Simulation summary

Q: What does r2SCAN give for RhSn₂ (space group No. 140)?
A: The dν/dP of the highest-wavenumber mode is 4.6 cm-1/GPa, the Grüneisen constant of the highest-frequency vibration is 2.48, the minimum mode Grüneisen parameter for frequencies at or above 50 cm-1 is 1.1 and the K is 122 GPa.

Task: estimate the r2SCAN with HSE06 band edges result for interstitial H in NdEr3S6 (space group P21/m) (remark: 4f levels left out).
Answer: (−/+) level relative to the valence band maximum 1.42 eV and (−/+) level's depth below the conduction band minimum 0.38 eV

Q: What does r2SCAN give for HfN₄Zr₂ (space group No. 62)?
A: The calculated minimum vertical gap between the valence and conduction bands is 0.32 eV.

Q: What does r2SCAN give for Li₄O₅Os (space group No. 87)?
A: The Os spin moment magnitude (with SOC) is 0.68 μB.